Calculated properties

At the r²SCAN level, CaLaCu2O5 (P4/mmm) shows an elastic tensor component C11 of 327 GPa, an elastic tensor component C12 of 136 GPa, an elastic tensor component C13 of 59.8 GPa, an elastic tensor component C33 of 215 GPa, an elastic tensor component C44 of 55.0 GPa and an elastic tensor component C66 of 115 GPa.
At the PBEsol level, In on the Si site (InSi) in Fe2Si (diiron silicide) (P-3m1) (1 out of 12) shows a DOS within ~0.4 eV of EF of 0.742 states/eV per atom, a spin polarization near EF of 20.95 %, a total magnetic moment per cell of 23.5 Bohr magnetons and a maximum local spin moment of 2.519 Bohr magnetons.
At the r2SCAN+rVV10 level, Tl5Se2Br (I4/mcm) shows an elastic tensor component C11 of 50.9 GPa, an elastic tensor component C12 of 24.0 GPa, an elastic tensor component C13 of 15.8 GPa, an elastic tensor component C33 of 41.6 GPa, an elastic tensor component C44 of 11.9 GPa and an elastic tensor component C66 of 14.9 GPa.
According to r2SCAN+rVV10, C11H14ClN3O2S (P-1) has a hole effective mass at 4 degrees from the crystallographic a direction of 1.9 m_0 and a hole effective mass at 12° from the normal to the ac plane of 7.7 m_0.